First-principles data

Compound & Symmetry & System & Method & Remark & Result \\
\hline
hafnium rhodium phosphide (HfRh$_{5}$P) & P4/mmm, tetragonal & - & DFT (r2SCAN) & - & average imaginary part of the interband relative permittivity (800–2500 nm) 40 \\
Ag2Ga2TeS3 & C2 & Mg on Ga's site & r2SCAN with HSE06 band edges & - & unpaired electron number in the q = 0 state 1; unpaired electron number in the q = -1 state 0.00 \\
SrCoO2F & P-1 & - & r2SCAN+U & - & D$_{calc}$ 5.23 g/cm³; formation energy ΔE$_{cp}$ relative to the most competing phases 33 meV atom⁻¹ \\
Bi$_{3}$SbS$_{6}$ & P2$_{1}$/m, monoclinic & mobile electrons & r2SCAN + SOC & The undoped crystal's own electrons and holes change the coefficient by 10 μV/K or more up to 10¹⁸ per cm³ at 900 K, and the second set's often at heavier doping and lower temperature too. Those values hang on the gap, and on giving electrons and holes the same relaxation time. r2SCAN usually makes a gap too narrow. HSE06 gives these bands a gap of 1.19 eV & absolute Seebeck coefficient S(T = 900 K) at doping level N = 1e+18 cm⁻³ -443 uV/K; absolute Seebeck coefficient S(T = 900 K) at doping level N = 1e+19 cm⁻³ -395 uV/K; absolute Seebeck coefficient S(T = 900 K) at doping level N = 1e+20 cm⁻³ -207 uV/K; absolute Seebeck coefficient S(T = 900 K) at doping level N = 1e+21 cm⁻³ -65 uV/K \\
matlockite-type BaHBr & - & at 300 K & r2SCAN+rVV10 & - & intragrain lattice thermal conductivity along a for a grain size of 100 nm 3.1 W/m-K; intragrain lattice thermal conductivity along b for a grain size of 100 nm 3.1 W/m-K; phonon thermal conductivity in the c direction inside one 100 nm grain 2.1 W/m-K \\
Y2NiPdO6 & C2/m & - & r2SCAN+U shifted to the HSE06 gap & - & real part of the refractive index for E ∥ b at 589 nm 2.59; index of refraction at 4° to the a-axis for a wavelength of 589 nm 2.61; refractive index at 589 nm nearly normal to the ab plane 2.69 \\
barium lanthanum bismuth oxide (Ba$_{2}$LaBiO$_{6}$) & P2$_{1}$/c, monoclinic & - & DFT (r2SCAN) & - & V/N 17.1 Å3/atom \\
strontium titanium nitride (Sr$_{5}$Ti$_{2}$N$_{6}$) & C2/c, monoclinic & lanthanum incorporated on the strontium sublattice, site 8f at 0.16 0.38 0.72, in the growth that favours it most & r2SCAN with HSE06 band edges & further charges may be stable & formation energy E$_{f}$ of the defect with charge +1 for a Fermi level at the top of the valence band -1.48 eV; formation energy E$_{f}$ of the defect with charge 0 for a Fermi level at the top of the valence band 0.75 eV \\
Zr$_{5}$Rh$_{4}$Cu intermetallic & P4/mmm, tetragonal & - & DFT (r2SCAN) & - & zirconium 4d density of states at the Fermi energy per eV per zirconium atom 0.96; rhodium 4d density of states at the Fermi energy per eV per rhodium atom 0.59; copper 3d density of states at the Fermi energy per eV per copper atom 0.24 \\
Al$_{40}$O$_{60}$ glass & - & vanadium incorporated on the aluminum site & hybrid DFT (HSE06) & this method missed its lab check; a learned potential made the glass & σ[ε$_{vert}$(+2→+1) − E$_{VBM}$] over sites 0.54 eV; σ[ε$_{vert}$(+1→0) − E$_{VBM}$] over sites 0.72 eV; σ[ε$_{vert}$(0→+1) − E$_{VBM}$] over sites 0.47 eV; σ[ε$_{vert}$(-1→0) − E$_{VBM}$] over sites 0.40 eV \\
CeTa3S6 & P6322 & temperature: 300, mass of: S, mass: 79.0 & Boltzmann equation in r2SCAN, with S's mass set to 79 & without scattering by spins & average lattice thermal conductivity at 300 K (BTE, r2SCAN) with the atomic mass of one element changed 6.85 W/m-K; lattice thermal conductivity along the most conductive direction at 300 K (BTE, r2SCAN, atomic mass of one element changed) 8.71 W/m-K; lowest directional κ$_{L}$ at 300 K (r2SCAN, phonon BTE, mass of one element altered) 3.13 W/m-K; ratio of maximum to minimum directional lattice thermal conductivity at 300 K from the Boltzmann transport equation with r2SCAN and an altered atomic mass for one element 2.79; orientationally averaged lattice thermal conductivity κ$_{l}$ at 300 K with monoisotopic elements and mass substitution on one species (Peierls–Boltzmann equation, r2SCAN) 6.93 W/m-K; lattice thermal conductivity along the a axis at 300 K from the Boltzmann transport equation in r2SCAN with the atomic mass of one element changed 8.71 W/m-K \\
Y$_{2}$Ni$_{16}$Zn intermetallic & R3m, rhombohedral & - & DFT (r2SCAN) & - & electronic density of states at the Fermi level N(E$_{F}$) 1.08 per eV per atom \\
Sc$_{6}$RhGa$_{5}$ intermetallic & Cmmm, orthorhombic & - & DFT (r2SCAN) & - & interband contribution to ε$_{2}$ at 0.5 eV 51; interband contribution to ε$_{2}$ at 0.75 eV 44; interband contribution to ε$_{2}$ at 1 eV 36; interband contribution to ε$_{2}$ at 1.25 eV 36; interband contribution to ε$_{2}$ at 1.5 eV 32; interband contribution to ε$_{2}$ at 2 eV 21 \\
SiSn & Imm2, orthorhombic & -1.5% uniaxial strain along [001] & DFT (PBEsol) & - & energy relative to the unstrained structure 1.414 meV atom⁻¹; uniaxial normal stress (compression negative) -0.982 GPa \\
ZrIrAl & Pnma & - & DFT (r2SCAN) & - & shear modulus G 40.1 GPa; Young's modulus 112 GPa; Poisson ratio 0.39; D$_{calc}$ 9.91 g/cm³; bulk modulus of elasticity 170 GPa; universal anisotropic index 3.7 \\
hafnium titanium platinum antimonide (Hf$_{2}$TiPt$_{4}$Sb$_{4}$) & I-42m, tetragonal & - & DFT (r2SCAN) & - & 5d-projected electron count per Hf site in the occupied bands 3.0; centroid of the occupied Hf 5d PDOS (E$_{VBM}$ = 0) -2.99 eV; 3d-projected electron count per Ti site in the occupied bands 2.8; centroid of the occupied Ti 3d PDOS (E$_{VBM}$ = 0) -2.03 eV; 5d-projected electron count per Pt site in the occupied bands 8.9; centroid of the occupied Pt 5d PDOS (E$_{VBM}$ = 0) -4.09 eV \\
rubidium lithium chloride (RbLiCl$_{2}$) & P4/nmm, tetragonal & (100) facet, 4.7 Å film & hybrid DFT (HSE06) & - & surface electron affinity χ 1.33 eV \\
Hf$_{2}$Te(100) (C2/m) deposited on YCrO$_{3}$(100) (Pnma) & - & - & r2SCAN+rVV10 & this method failed a lab check: work of separation & ideal work of separation (W$_{sep}$) 1.50 J m-2 \\
ScPdZnAl intermetallic & F-43m, cubic & - & DFT (r2SCAN) & - & V/N 16.0 Å3/atom \\
lithium silver yttrium chloride (LiAgYCl$_{5}$) & C2/c, monoclinic & - & r2SCAN+rVV10 & - & V/N 24.9 Å3/atom \\
sodium mercury aluminum chloride (NaHgAlCl$_{4}$) & P2$_{1}$/m, monoclinic & - & r2SCAN+rVV10 shifted to the HSE06 gap & - & index of refraction at 17° to the a-axis for a wavelength of 589 nm 1.77; refractive index at 589 nm at 28° to the c axis 1.78; real part of the refractive index for E ∥ b at 589 nm 1.81 \\
magnesium cobalt nitride (Mg$_{2}$CoN$_{2}$) & C2/m, monoclinic & - & DFT (r2SCAN) & - & magnetization M 0.00 μB per atom \\
neodymium ruthenium iridium boride (Nd$_{2}$Ru$_{3}$IrB$_{4}$) & P-4m2, tetragonal & - & r2SCAN, with independent particles & - & extinction coefficient k of the film at 365 nm 1.72; thin-film refractive index (n) at λ = 365 nm 2.68 \\
Sr2CrPt4Ge3 & P-4m2 & - & DFT (r2SCAN) & - & 11 component of the elastic stiffness tensor in Voigt notation 149 GPa; 12 component of the elastic stiffness tensor in Voigt notation 69.7 GPa; 13 component of the elastic stiffness tensor in Voigt notation 97.3 GPa; 33 component of the elastic stiffness tensor in Voigt notation 169 GPa; 44 component of the elastic stiffness tensor in Voigt notation 49.1 GPa; 66 component of the elastic stiffness tensor in Voigt notation 2.8 GPa \\